Formula; Symmetry; Case; Theory; Remark; Result; measured
tetragonal RhIrTi2Sb2; P-4m2, no. 115; -; r²SCAN; -; "density ρ 9.172 g/cc; average nearest-neighbour interatomic distance 2.642 Å; mean Rh–neighbor distance (8 nearest neighbors) 2.648 Å; mean Ir–neighbor distance (8 nearest neighbors) 2.655 Å"; -
La4Mn3CuSi4B12; C222; -; r²SCAN; -; "density ρ 5.25 g/cc; formation energy with respect to competing phases 41 meV atom⁻¹; atomisation energy per atom 5.69 eV per atom; total DOS at the Fermi energy 0.17 per eV per atom"; -
melt-quenched amorphous Ge-Te-Sb-Se (31 at.% Te, 14 at.% Sb and 11 at.% Se, balance Ge); -; -; r²SCAN+rVV10; a learned potential made the glass; density ρ 5.47 g/cc; -
orthorhombic Ti2Ge3Si; Amm2, no. 38; -; r²SCAN; -; "density ρ 6.06 g/cc; formation energy with respect to competing phases 54 meV atom⁻¹; atomisation energy per atom 4.71 eV per atom; total DOS at the Fermi energy 0.24 per eV per atom"; -
melt-quenched amorphous silicon aluminum yttrium oxide (Al/(Si+Al+Y) = 0.22, Y/(Si+Al+Y) = 0.17); -; -; a learned potential; -; "density ρ 2.841 g/cc; atomic number density ρ0 71.540 atoms/nm³; mean coordination number (CN) of cations 4.448"; -
tetragonal CuVSi2; I4/mmm, no. 139; -; r²SCAN; -; "density ρ 5.79 g/cc; formation energy with respect to competing phases 193 meV atom⁻¹; atomisation energy per atom 4.64 eV per atom; total DOS at the Fermi energy 0.18 per eV per atom"; -
monoclinic TlAgK2I4; P2/m, no. 10; -; r²SCAN; -; "density ρ 4.607 g/cc; average nearest-neighbour interatomic distance 3.243 Å; cell length a 8.260 Å; cell length b 4.919 Å; lattice constant c 8.440 Å; conventional unit cell angle β 109.3 deg"; -
melt-quenched amorphous hafnium lanthanum oxide (Hf0.86La0.14O1.93); -; -; r²SCAN+rVV10; a learned potential made the glass; "density ρ 8.985 g/cc; Young modulus 140.829 GPa; cation coordination number (mean) 6.532; mean bond length 2.167 Å; ΔE_form -3.755 eV per atom"; -
monoclinic VSrF5; P21/c, no. 14; -; r²SCAN+U; -; "density ρ 4.14 g/cc; formation energy with respect to competing phases -5 meV atom⁻¹"; -
tetragonal Sn2Rh2Hf; I4/mmm, no. 139; -; r²SCAN; -; "density ρ 10.49 g/cc; formation energy with respect to competing phases 191 meV atom⁻¹; atomisation energy per atom 5.27 eV per atom; total DOS at the Fermi energy 0.49 per eV per atom"; -
melt-quenched amorphous aluminum lanthanum hafnium oxide (La/(Al+La+Hf) = 0.22, Hf/(Al+La+Hf) = 0.11); -; -; r²SCAN+rVV10; a learned potential made the glass; "density ρ 4.926 g/cc; Young modulus 133.924 GPa; cation coordination number (mean) 5.381; mean bond length 2.066 Å; ΔE_form -3.433 eV per atom"; -
triclinic Al15Mg24BiN32; P1, no. 1; spin polarisation off; r²SCANh; -; density ρ 3.41 g/cc; -
austinite CaZnAsO5H; -; -; r²SCAN; -; "density ρ 4.33 g/cc; formation energy with respect to competing phases -19 meV atom⁻¹; atomisation energy per atom 4.52 eV per atom"; density = 4.323 g/cm³ (austinite)
melt-quenched amorphous tantalum silicon hafnium aluminum oxide (Si/(Ta+Si+Hf+Al) = 0.18, Hf/(Ta+Si+Hf+Al) = 0.17, Al/(Ta+Si+Hf+Al) = 0.11); -; -; r²SCAN+rVV10; a learned potential made the glass; density ρ 6.54 g/cc; -
Zr3PtAl3Ge2; P-62m; -; GGA-PBEsol; -; "density ρ 7.430 g/cc; average nearest-neighbour interatomic distance 2.643 Å; cell length a 6.804 Å; lattice constant c 3.874 Å; mean bond length between the Pt site and its 9 nearest neighbours 2.628 Å"; -
tetragonal Ga3Fe; P42/mnm, no. 136; -; r²SCAN+rVV10; -; "density ρ 7.16 g/cc; formation energy with respect to competing phases -20 meV atom⁻¹; atomisation energy per atom 3.61 eV per atom"; -
Na2SnOsO6; C2/m; -; r²SCAN; -; "density ρ 6.31 g/cc; formation energy with respect to competing phases 79 meV atom⁻¹; atomisation energy per atom 4.61 eV per atom; total DOS at the Fermi energy 0.12 per eV per atom"; -
cubic NiPt7; Fm-3m, no. 225; ferromagnetic (001) sheets with alternating magnetization; GGA-PBEsol; -; "density ρ 20.31 g/cc; average nearest-neighbour interatomic distance 2.737 Å"; -
tetragonal VInO4; I41/amd, no. 141; -; r²SCAN; -; "density ρ 5.20 g/cc; formation energy with respect to competing phases 61 meV atom⁻¹; atomisation energy per atom 5.29 eV per atom"; VInO4 (phase not stated): density = 4.61 g/cm³ (crystalline phase)
monoclinic HgGeSe; P21/m, no. 11; -; r²SCAN+rVV10; -; "density ρ 8.02 g/cc; formation energy with respect to competing phases 70 meV atom⁻¹; atomisation energy per atom 2.60 eV per atom; total DOS at the Fermi energy 0.09 per eV per atom"; -
NaMnMoO4F; C2/c; -; r²SCAN; -; "density ρ 3.82 g/cc; formation energy with respect to competing phases 13 meV atom⁻¹; atomisation energy per atom 5.12 eV per atom"; -
orthorhombic Te2SeO7; Pmn21, no. 31; -; r²SCAN; -; "density ρ 4.73 g/cc; formation energy with respect to competing phases 23 meV atom⁻¹; atomisation energy per atom 3.58 eV per atom"; density = 4.82 g/cm³ (directly measured density, not X-ray)
cubic ZrC; -; biaxial ε∥ = -3%, (110) plane; r²SCAN; -; "density ρ 6.855 g/cc; average nearest-neighbour interatomic distance 2.285 Å; min. C–1NN distance 2.285 Å; distance from C to its farthest first-shell neighbor 2.341 Å; perpendicular strain ε⊥ along the (110) normal 1.663 %"; unstrained ZrC (B1 (NaCl), Fm-3m): density = 6.59 g/cm³
tetragonal InCuGe2N4; I-4, no. 82; -; r²SCAN+rVV10; -; "density ρ 6.57 g/cc; formation energy with respect to competing phases 44 meV atom⁻¹; atomisation energy per atom 4.39 eV per atom; total DOS at the Fermi energy 0.01 per eV per atom"; -